LiCa2Rh3 in R-3m, #166 by r²SCAN -> states at the Fermi level per eV per atom of its element (Ca 3d) 0.11, states at the Fermi level per eV per atom of its element (Rh 4d) 1.01
YSiO in R-3m by r²SCAN -> mean electron mass 0.89 m_e
Rh5Ga4Ge in P4/mmm, #123 by r²SCAN -> states at the Fermi level 0.36 per eV per atom
YMo2Al4 in I4/mmm, #139 by HSE12s -> calculated band gap 0.00 eV
Mg2Si2As3P in C2, #5, free carriers (electrons) by HSE06 with spin–orbit coupling -> highest power factor over relaxation time (300 K) 5.4 ×10¹⁰ W/(m K² s), highest power factor over relaxation time (600 K) 19 ×10¹⁰ W/(m K² s), highest power factor over relaxation time (900 K) 40 ×10¹⁰ W/(m K² s)
Ni2TiSi in P63/mmc, #194, (10-13) face, NM calculation by r²SCAN -> surface energy 2.40 J/m2
Ba2LaMoO6 in P21/c, #14 by r2SCAN+U shifted to the HSE06 gap -> calculated onset above band gap 0.55 eV, onset of direct absorption at 10 per μm 1.86 eV, direct absorption at 589 nm 2.7 per μm, efficiency of an ideal solar cell 0.5 μm thick by direct absorption 11.9 %
strontium orthostannate in P42/ncm, #138, (100) face, terminated by half a layer of O, with O beneath, from the bulk band edges by HSE06 -> surface ionization energy 7.05 eV
C8H24Cl2N2Si4 in P21/c by HSE06 -> calculated band gap 6.24 eV
TiAl/GaAs(100) contact by r²SCAN -> interface energy 0.58 J/m²
Pd5Al3 in Pbam, #55, (010) face, Pd-terminated, with Al beneath by r²SCAN -> work function 4.38 eV
BaYCuSe3 in Cmcm by r2SCAN with spin–orbit coupling (remark: The undoped crystal's own electrons and holes change the coefficient by 10 μV/K or more up to 10¹⁸ per cm³ at 900 K, and the second set's often at heavier doping and lower temperature too. Those values hang on the gap, and on giving electrons and holes the same relaxation time. r2SCAN usually makes a gap too narrow. HSE06 gives these bands a gap of 1.68 eV) -> undoped carriers of each sign (600 K) 5.7e+14 per cm³, undoped carriers of each sign (900 K) 5.4e+16 per cm³